Computed values

Calculations on O4-LiCoO2 (space group P63mc) with r2SCAN+U yield a C$_Q$(⁷Li) of 0.311 MHz.